Simulation summary

We ran r²SCAN on Ru2MgSr6O12 (space group C2/m) and found that its largest spin moment within a sphere is 1.40 μB.